We ran r2SCAN on KBa₃IrO₆ (#167) and found that its mean Bader basin volume (K) is 17.6 Å³, its mean Bader basin volume (Ba) is 24.1 Å³, its mean Bader basin volume (Ir) is 11.3 Å³ and its mean Bader basin volume (O) is 14.2 Å³.

We ran r2SCAN on Na₂MnVSe₄ (#10) and found that its mean Bader basin volume (Na) is 9.4 Å³, its mean Bader basin volume (Mn) is 11.4 Å³, its mean Bader basin volume (V) is 10.8 Å³ and its mean Bader basin volume (Se) is 32.1 Å³.

We ran r²SCAN+rVV10 on TlGaZrBr₆ (#163) and found that its mean Bader basin volume (Tl) is 32.8 Å³, its mean Bader basin volume (Ga) is 22.8 Å³, its mean Bader basin volume (Zr) is 12.9 Å³ and its mean Bader basin volume (Br) is 39.5 Å³.

We ran r2SCAN on NH₄ZnBP₂O₈ (#2) and found that its mean Bader basin volume (N) is 16.7 Å³, its mean Bader basin volume (H) is 2.7 Å³, its mean Bader basin volume (Zn) is 10.7 Å³, its mean Bader basin volume (B) is 1.1 Å³, its mean Bader basin volume (P) is 2.7 Å³ and its mean Bader basin volume (O) is 16.0 Å³.

We ran r2SCAN on Ca₂PdPt₃Si₄ (#115) and found that its mean Bader basin volume (Ca) is 12.9 Å³, its mean Bader basin volume (Pd) is 19.4 Å³, its mean Bader basin volume (Pt) is 25.6 Å³ and its mean Bader basin volume (Si) is 13.0 Å³.

When Ta4Co2N (Fd-3m) is calculated with r2SCAN, the mean Bader basin volume (Ta) is 14.6 Å³, the mean Bader basin volume (Co) is 14.0 Å³ and the mean Bader basin volume (N) is 9.9 Å³.

We ran r2SCAN on RhIrPt (I4mm) and found that its mean Bader basin volume (Rh) is 13.2 Å³, its mean Bader basin volume (Ir) is 14.6 Å³ and its mean Bader basin volume (Pt) is 15.5 Å³.

When YPdBi (P63mc) is calculated with r2SCAN, the mean Bader basin volume (Y) is 16.6 Å³, the mean Bader basin volume (Pd) is 23.9 Å³ and the mean Bader basin volume (Bi) is 31.4 Å³.

When CoPt₂Te₆ (#12) is calculated with r²SCAN+rVV10, the mean Bader basin volume (Co) is 12.2 Å³, the mean Bader basin volume (Pt) is 20.4 Å³ and the mean Bader basin volume (Te) is 30.2 Å³.

When CsKMoSe₄ (#11) is calculated with r²SCAN+rVV10, the mean Bader basin volume (Cs) is 37.5 Å³, the mean Bader basin volume (K) is 21.6 Å³, the mean Bader basin volume (Mo) is 16.3 Å³ and the mean Bader basin volume (Se) is 39.2 Å³.

We ran r2SCAN on RhIrZnSi (#216) and found that its mean Bader basin volume (Rh) is 15.0 Å³, its mean Bader basin volume (Ir) is 17.9 Å³, its mean Bader basin volume (Zn) is 9.1 Å³ and its mean Bader basin volume (Si) is 9.8 Å³.

When La5ScAg6 (Immm) is calculated with r2SCAN, the mean Bader basin volume (La) is 24.8 Å³, the mean Bader basin volume (Sc) is 13.1 Å³ and the mean Bader basin volume (Ag) is 29.7 Å³.

When HfPtCuAl (F-43m) is calculated with r2SCAN, the mean Bader basin volume (Hf) is 12.7 Å³, the mean Bader basin volume (Pt) is 26.6 Å³, the mean Bader basin volume (Cu) is 14.9 Å³ and the mean Bader basin volume (Al) is 8.3 Å³.

We ran r²SCAN+rVV10 on C₁₂H₉Br₂O₄P (#7) and found that its mean Bader basin volume (C) is 10.8 Å³, its mean Bader basin volume (H) is 5.9 Å³, its mean Bader basin volume (P) is 2.9 Å³, its mean Bader basin volume (O) is 16.2 Å³ and its mean Bader basin volume (Br) is 36.5 Å³.

When C₃H₁₄N₂O₁₁S₂U (#2) is calculated with r²SCAN+rVV10, the mean Bader basin volume (N) is 12.7 Å³, the mean Bader basin volume (H) is 3.8 Å³, the mean Bader basin volume (U) is 14.4 Å³, the mean Bader basin volume (C) is 8.0 Å³, the mean Bader basin volume (O) is 15.6 Å³ and the mean Bader basin volume (S) is 3.5 Å³.

We ran r2SCAN on ordered CaIn₀.₈Al₀.₂ (#123) and found that its mean Bader basin volume (Ca) is 15.5 Å³, its mean Bader basin volume (In) is 40.7 Å³ and its mean Bader basin volume (Al) is 37.5 Å³.

When C₁₀H₁₅AuClOP (#2) is calculated with r²SCAN+rVV10, the mean Bader basin volume (Au) is 29.5 Å³, the mean Bader basin volume (H) is 6.4 Å³, the mean Bader basin volume (C) is 10.6 Å³, the mean Bader basin volume (P) is 8.3 Å³, the mean Bader basin volume (O) is 17.1 Å³ and the mean Bader basin volume (Cl) is 29.3 Å³.

When TlBaScCl₆ (#163) is calculated with r²SCAN+rVV10, the mean Bader basin volume (Tl) is 32.9 Å³, the mean Bader basin volume (Ba) is 28.7 Å³, the mean Bader basin volume (Sc) is 9.6 Å³ and the mean Bader basin volume (Cl) is 34.5 Å³.

When ordered LaPd₂Sn₁.₅Ge₀.₅ (#115) is calculated with r2SCAN, the mean Bader basin volume (La) is 23.2 Å³, the mean Bader basin volume (Pd) is 22.1 Å³, the mean Bader basin volume (Sn) is 22.0 Å³ and the mean Bader basin volume (Ge) is 19.7 Å³.

When CuZn₂AlS₄ (#121) is calculated with r2SCAN, the mean Bader basin volume (Cu) is 14.1 Å³, the mean Bader basin volume (Zn) is 12.9 Å³, the mean Bader basin volume (Al) is 5.3 Å³ and the mean Bader basin volume (S) is 26.6 Å³.

When Sc2Ta (C2/m) is calculated with r2SCAN, the mean Bader basin volume (Sc) is 15.1 Å³ and the mean Bader basin volume (Ta) is 35.0 Å³.

When Sm(NH₂SO₃)₃·2H₂O (#2) is calculated with r²SCAN+rVV10, the mean Bader basin volume (Sm) is 14.6 Å³, the mean Bader basin volume (N) is 15.0 Å³, the mean Bader basin volume (H) is 2.6 Å³, the mean Bader basin volume (S) is 3.9 Å³ and the mean Bader basin volume (O) is 16.2 Å³.

We ran r2SCAN on SrMgAg4In2 (R-3m) and found that its mean Bader basin volume (Sr) is 20.5 Å³, its mean Bader basin volume (Mg) is 6.2 Å³, its mean Bader basin volume (Ag) is 25.6 Å³ and its mean Bader basin volume (In) is 24.6 Å³.

When ordered Mg₀.₇₅Cd₀.₂₅Te (#215) is calculated with r²SCAN+rVV10, the mean Bader basin volume (Mg) is 7.6 Å³, the mean Bader basin volume (Cd) is 24.5 Å³ and the mean Bader basin volume (Te) is 55.5 Å³.

We ran r2SCAN on Sr₂NiRuIn₄ (#38) and found that its mean Bader basin volume (Sr) is 19.9 Å³, its mean Bader basin volume (Ni) is 19.4 Å³, its mean Bader basin volume (Ru) is 24.8 Å³ and its mean Bader basin volume (In) is 26.9 Å³.

When Mg₂Ag₈Sn (#12) is calculated with r2SCAN, the mean Bader basin volume (Mg) is 6.4 Å³, the mean Bader basin volume (Ag) is 20.6 Å³ and the mean Bader basin volume (Sn) is 20.4 Å³.

We ran r2SCAN on HfMnRu₂ (#123) and found that its mean Bader basin volume (Hf) is 12.0 Å³, its mean Bader basin volume (Mn) is 11.3 Å³ and its mean Bader basin volume (Ru) is 18.8 Å³.

We ran r²SCAN+rVV10 on K₂ZrBr₂Cl₄ (#12) and found that its mean Bader basin volume (K) is 22.2 Å³, its mean Bader basin volume (Zr) is 11.8 Å³, its mean Bader basin volume (Br) is 37.6 Å³ and its mean Bader basin volume (Cl) is 32.4 Å³.

When CaMg₁₄TiO₁₆ (#47) is calculated with r²SCAN+U, the mean Bader basin volume (Ca) is 9.6 Å³, the mean Bader basin volume (Mg) is 4.6 Å³, the mean Bader basin volume (Ti) is 9.5 Å³ and the mean Bader basin volume (O) is 14.3 Å³.

We ran r2SCAN on LaRu₂P₂ (#139) and found that its mean Bader basin volume (La) is 21.5 Å³, its mean Bader basin volume (Ru) is 16.3 Å³ and its mean Bader basin volume (P) is 17.4 Å³.

We ran r2SCAN on Sm₂Ru₃Sn₅ (#217) and found that its mean Bader basin volume (Sm) is 18.8 Å³, its mean Bader basin volume (Ru) is 20.6 Å³ and its mean Bader basin volume (Sn) is 23.0 Å³.

We ran r2SCAN on Ti₂AuAl (#123) and found that its mean Bader basin volume (Ti) is 11.8 Å³, its mean Bader basin volume (Au) is 27.8 Å³ and its mean Bader basin volume (Al) is 14.1 Å³.